| Formula | Space group | Method | Remark | Result |
|---|---|---|---|---|
| orthorhombic CsGaTiO4 | Pna2_1, #33 | r2SCAN | - | unit cell volume (Z = 4) 526.4 Å³ |
| monoclinic CaCN2 | C2/m, #12 | PET-OMAD-S (machine-learned potential) | - | unit cell volume (Z = 2) 114.1 Å³ |
| orthorhombic CuHg2AsSe4 | Cmc2_1, #36 | r²SCAN+rVV10 | - | unit cell volume (Z = 4) 802.6 Å³; volume per atom 25.08 Å³ |
| rhombohedral RbScTe2 | R3m, #160 | PET-OMat-S (machine-learned potential) | - | unit cell volume (hexagonal axes) 418.3 Å³; number of formula units Z 3; volume per atom 34.86 Å³ |
| monoclinic GeSn3O8 | C2/m, #12 | MACE-MPA-0 (machine-learned potential) | - | unit cell volume 283.3 Å³; number of formula units Z 2 |
| Cu5AuSn2 | Amm2 | r2SCAN | - | unit cell volume (Z = 2) 240.7 Å³; volume per atom 15.05 Å³ |
| tetragonal Mo3V2 | P4/mmm, #123 | r2SCAN | - | unit cell volume (Z = 2) 146.4 Å³ |
| orthorhombic Y2Rh3Ga5 | Ibam, #72 | r2SCAN | - | unit cell volume (40 atoms) 706.0 Å³ |
| trigonal NbMn8Ni3 | P3m1, #156 | r2SCAN | doubtful | unit cell volume 154.8 Å³; number of formula units Z 1 |
| MoPt3 | P63/mmc | r2SCAN | - | unit cell volume 122.3 Å³; number of atoms in the cell 8; volume per atom 15.29 Å³ |
| LiAgCu | Imma | LAK | - | unit cell volume (Z = 4) 211.0 Å³ |
| tetragonal ZrNbMo2Ge2 | P4mm, #99 | PET-OMAD-S (machine-learned potential) | - | unit cell volume (Z = 1) 99.70 Å³ |
| Li4RhH4 | I4/m | r2SCAN | - | unit cell volume (18 atoms) 159.1 Å³ |
| monoclinic Cs2KRbSe6 | Cm, #8 | PET-OMAD-S (machine-learned potential) | - | unit cell volume 665.4 Å³; number of formula units Z 2 |
| triclinic Al3Ga5N4P4 | P1, #1 | PBEsol | doubtful: it relaxed to a cell whose proportions differ from the given one's by over 8% | unit cell volume 241.6 Å³; number of formula units Z 1 |
| rhombohedral Hf2ZrN2 | R3m, #160 | PBEsol | - | unit cell volume (hexagonal axes, 15 atoms) 207.7 Å³ |